## La₄Ca₅Ge₁₀ (Amm2)
r2SCAN results
average volume per atom: 25.4 A^3/atom

## Ga₂InMg₉ (P4/mmm)
r2SCAN results
number of 4p electrons per gallium atom in filled states: 3.5
occupied Ga 4p band center relative to the Fermi level: -2.43 eV

## MgPoB₂O₆ (R-3)
r2SCAN results
⟨V_Bader⟩(Mg): 4.7 Å^3
⟨V_Bader⟩(B): 1.5 Å^3
⟨V_Bader⟩(Po): 15.2 Å^3
⟨V_Bader⟩(O): 13.8 Å^3

## NbFr₂IBr₅ (I4mm)
r²SCAN+rVV10 results
⟨V_Bader⟩(Fr): 41.4 Å^3
⟨V_Bader⟩(Nb): 13.6 Å^3
⟨V_Bader⟩(I): 44.7 Å^3
⟨V_Bader⟩(Br): 37.7 Å^3

## AlZnHf (Imma)
derived from VASP (r²SCAN) and from the RPA on formation and cohesion (on r²SCAN's orbitals) results
unsigned error in the DFT E_form relative to RPA: 0.091 eV per atom

## RuLaCa₂O₆ (Pc), at 600 K
r2SCAN results
ω at 50% κph accumulation: 51 cm⁻¹
ω at 90% κph accumulation: 264 cm⁻¹

## rhombohedral GST-427
r²SCAN+rVV10 results
E_f: -0.07 eV per atom
observed: formation enthalpy = -134.9 kJ/mol (layered tetradymite-like, 298 K, silver-saturated, extrapolated from 455-505 K, EMF of galvanic cells)

## SnLa₅Se₄ (I4/m)
r²SCAN+rVV10 results
average La Bader charge: 1.55 e
average Sn Bader charge: -1.80 e
average Se Bader charge: -1.49 e

## ZrZnSr₂S₅ (Cmc2₁), mobile holes (h⁺)
HSE06 + SOC results
(PF/τ)_max (300 K): 5.7 ×10¹⁰ W/(m K² s)
(PF/τ)_max (600 K): 14 ×10¹⁰ W/(m K² s)

## Fe(110) on CaCO3(10−14) (calcite structure)
r²SCAN+rVV10 results
remark: this method failed a lab check: a work of adhesion's change between two substrates
W_sep: 0.81 J/m2
work of adhesion Wad (at most 2γ_metal): 0.81 J/m2
angle of contact: 136 °

## VRh3 on BP(001)
r²SCAN with HSE06 band edges results
remark: this method failed its lab check
Schottky barrier to the conduction band: 1.40 eV
Schottky barrier to the valence band: 0.55 eV

## PdSnSe (P213)
r2SCAN results
electronic density of states at the Fermi level N(EF): 0.12 per eV per atom

## BiRuTaO7 (P21)
r²SCAN+rVV10 results
density ρ: 7.77 g/cm3
energy above the lowest-energy combination of other phases: 67 meV atom⁻¹
atomisation energy per atom: 5.55 eV per atom

## UVB4 (Pbam)
r2SCAN results
vanadium electric field gradient (Vzz): -2.64 ×10²¹ V/m²
quadrupole asymmetry parameter for vanadium: 0.83
magnitude of the V quadrupole coupling constant: 3.32 MHz
highest pure quadrupole resonance frequency of vanadium: 0.658 MHz

## Ni₂CaF₆ (P-31m)
r²SCAN+U and HSE06 results
ε∞: 2.21
ε_ionic: 3.34
index of refraction (n): 1.49
refractive index anisotropy (Δn): 0.036
below-gap reflectance: 0.038
αe: 7.83 Å³ per formula unit

## NpZnBa₂O₆ (Fm-3m)
r²SCAN+U results
number of 5f electrons per neptunium atom in filled states: 3.6
Np 5f-band center vs. VBM (occupied states): -1.57 eV
number of 2p electrons per oxygen atom in filled states: 4.9
O 2p-band center vs. VBM (occupied states): -2.18 eV

## CuNi₂P₂O₈ (P-1)
r²SCAN+U shifted to the HSE06 gap results
refractive index in the long-wavelength limit: 1.77
ε∞: 3.12
refractive index n (λ = 589 nm): 1.80
long-wavelength birefringence: 0.119
birefringence at 589 nm: 0.142
Vd: 35

## cubic yttria, V_O–Hᵢ complex
r2SCAN results
metastable (+2/+3) triple donor level above the valence band: 2.01 eV

## Im-3m Li(110)/P6₃/mmc NiSb(0001) junction, coincidence cell 4
r²SCAN+rVV10 results
shortest interatomic distance across the interface: 2.30 Å
interfacial contact potential: -1.19 eV

## IrLaF₆ (P-31c)
r2SCAN results
energy above the convex hull: 92 meV atom⁻¹
atomisation energy per atom: 4.97 eV per atom
density ρ: 5.85 g/cm3
formation energy E_f calculated with spin–orbit coupling (SOC): -2.946 eV per atom

## Si₅GeSn₄ (R3m), at 2 GPa
r2SCAN results
relative change in volume ΔV/V0: -2.816 %

## In₄PtY (Cmcm)
r2SCAN results
reflectivity (450 nm): 61 %
reflectivity (550 nm): 63 %
reflectivity (633 nm): 62 %
reflectivity (650 nm): 62 %

## Ni₂Co (Pm)
r2SCAN results
shear modulus μ: 82.5 GPa
Young's modulus E: 220 GPa
Poisson's ratio: 0.33
density ρ: 9.22 g/cm3
hydrostatic bulk modulus: 221 GPa
universal anisotropy index A^U: 0.80

## C₆H₈N₂ (P2₁/c), at 3 GPa
G0W0+BSE results
exciton binding energy (lowest direct state): 2.061 eV
refractive index at 589 nm including excitonic effects: 1.822